First-principles data

## ZrTiV3Co (R3m, #160)
HSE06 hybrid DFT results
unit cell volume (hexagonal axes): 265.1 Å³
number of atoms in the cell: 18

## α-TiAu
PET-OMat-S (machine-learned potential) results
unit cell volume: 68.50 Å³
number of atoms in the cell: 4
volume per atom: 17.13 Å³

## C19H15NO4 (P-1, #2)
r2SCAN+rVV10 results
unit cell volume (Z = 2): 699.7 Å³

## BaMgAg2In (I-4m2, #119)
AM05 results
unit cell volume (10 atoms): 258.5 Å³

## HfTiO4 (P21212, #18)
r2SCAN meta-GGA results
unit cell volume: 134.8 Å³
number of atoms in the cell: 12

## Ra3ZnNb2O9 (P-3m1, #164)
r2SCAN meta-GGA results
unit cell volume: 214.8 Å³
number of atoms in the cell: 15

## Mg2Co5SnB2 (P4/mbm)
r2SCAN meta-GGA results
unit cell volume: 228.2 Å³
number of atoms in the cell: 20

## NaAlI4 (Pnna, #52)
r2SCAN meta-GGA results
unit cell volume: 1029 Å³
number of formula units Z: 4

## W3ZrS4Se4 (P-6m2, #187)
PBE+D3(BJ) results
unit cell volume (12 atoms): 233.0 Å³
volume per atom: 19.42 Å³

## BaSn2O3 (C2/c, #15)
DFT (PBEsol) results
unit cell volume: 486.9 Å³
number of formula units Z: 4

## Sc5AgS8 (F-43m, #216)
r2SCAN meta-GGA results
unit cell volume: 1238 Å³
number of formula units Z: 4

## Pu2BiSb (P4/mmm, #123)
PET-OMat-S (machine-learned potential) results
unit cell volume (4 atoms): 127.7 Å³